Within r²SCAN, ScAlSiO5 (C2/c) is found to have a formation energy of -3.35 eV/atom.
Within r²SCAN, CrRhPt (C2/m) is found to have a states at Fermi level with spin-orbit coupling of 0.65 per eV per atom and a cohesive energy with spin-orbit coupling of 4.91 eV/atom.
LaHfCu2 (P4/mmm) was studied in PET-OMat-S (machine-learned potential), where its lowest optical phonon at the zone centre (negative if imaginary) equals 61.12 cm⁻¹.
La2RhIn8 (P4/mmm) was studied in r²SCAN, where its plasma frequency equals 4.52 eV, its rms Fermi velocity equals 7.30 ×10⁵ m/s, its resistivity times mean free path equals 18.3 ×10⁻¹⁶ Ω m², its lowest plasma frequency equals 3.17 eV, its highest plasma frequency equals 5.06 eV and its resistivity times mean free path along best axis equals 14.9 ×10⁻¹⁶ Ω m².